{"formula": "NbAl", "sg": "R-3m", "xc": "PBE", "unit cell volume (hexagonal axes, Z = 3) [Å³]": 104.2}
{"formula": "Hf2Pd2GaBi", "sg": "P-4m2", "xc": "r2SCAN", "unit cell volume (Z = 1) [Å³]": 124.3}
{"formula": "AgBr2", "sg": "C2/m", "xc": "HSEsol", "cell volume (Z = 2) [Å³]": 178.9, "volume per atom [Å³]": 29.81}
{"formula": "LiZnFeO3", "sg": "C2", "xc": "r2SCAN", "unit cell volume [Å³]": 110.0, "number of atoms in the cell": 12}
{"formula": "KSb2", "sg": "C2/m", "xc": "PBE", "unit cell volume [Å³]": 478.8, "number of formula units Z": 4}
{"formula": "Hg2Cd2S3Se", "sg": "P3m1", "xc": "SevenNet-l3i5 (machine-learned potential)", "volume of the conventional unit cell (8 atoms) [Å³]": 221.0}
{"formula": "Ni2GeSi", "sg": "Pmm2", "xc": "MACE-MPA-0 (machine-learned potential)", "unit-cell volume [Å³]": 49.48, "number of formula units Z": 1}
{"formula": "Cr2TaSe6", "sg": "C2/m", "xc": "r2SCAN+rVV10", "cell volume (18 atoms) [Å³]": 396.4}